When a neutral vacancy on the Br sublattice in rock-salt NaBr (neutral charge state, unpaired electrons: 1) is calculated with CCSD(T) embedded in RPA+ (remark: In sodium's salts so few virtual orbitals probably leave it 0.1 to 0.3 eV too low; this method missed its lab check), the defect formation energy (DFE) w.r.t. one half of a free Br2 molecule is 4.60 eV. When Mg on Zn's site in amorphous InGaZnO4 (mean over sites, Fermi level at the valence band's top, against hcp Mg and hcp Zn) is calculated with r2SCAN (remark: the same calculation in HSE06 failed its lab check; a learned potential made the glass), the E_f (q = +1) is -2.49 eV and the E_f (q = 0) is -2.62 eV. When K in an interstitial position in amorphous O-Zr (33.3 at.% Zr, balance O) (site-averaged, E_F at the VBM, referenced to bcc K) is calculated with r2SCAN (remark: the same calculation in HSE06 failed its lab check; a learned potential made the glass), the E_f (q = +1) is -1.66 eV and the E_f (q = 0) is 1.92 eV. We ran RPA+ on HSE06's orbitals on a neutral vacancy on the O sublattice in rock-salt SrO (neutral charge state) (remark: this method missed its lab check) and found that its defect formation energy (DFE) w.r.t. one half of a free O2 molecule is 6.85 eV. When Mg in an interstitial position in amorphous O-Al (40 at.% Al, balance O) (site average, E_F = 0 at the VBM, chemical potential of Mg set to hcp bulk) is calculated with r2SCAN (remark: the same calculation in HSE06 failed its lab check; a learned potential made the glass), the E_f (q = +2) is -5.46 eV, the E_f (q = +1) is -1.51 eV and the E_f (q = 0) is 1.73 eV. We ran r2SCAN on a Fe-on-Si substitution in amorphous SiN (atomic ratio Si:N = 42.9:57.1) (averaged over sites, E_F = E_VBM, chemical potentials from bcc Fe and elemental Si) (remark: the same calculation in HSE06 failed its lab check in oxides; a learned potential made the glass) and found that its E_f (q = +1) is 4.08 eV, its E_f (q = 0) is 3.92 eV, its E_f (q = -1) is 4.36 eV, its E_f (q = -2) is 6.47 eV and its E_f (q = -3) is 9.52 eV. When a F-on-O substitution in amorphous O-Zn-Sn (20 at.% Zn and 20 at.% Sn, balance O) (site mean, ε_F = ε_VBM, chemical potentials taken from the total energies of the F2 and O2 molecules) is calculated with r2SCAN (remark: the same calculation in HSE06 failed its lab check; a learned potential made the glass), the E_f (q = +1) is -2.32 eV. When an Os-on-Si substitution in amorphous O-Si-N (36.4 at.% Si and 18.2 at.% N, balance O) (averaged over sites, E_F − E_v = 0, reservoirs hcp Os and elemental Si) is calculated with r2SCAN (remark: the same calculation in HSE06 failed its lab check in oxides; a learned potential made the glass), the E_f (q = +2) is 7.69 eV, the E_f (q = +1) is 6.92 eV, the E_f (q = 0) is 7.95 eV, the E_f (q = -1) is 10.31 eV and the E_f (q = -2) is 13.80 eV.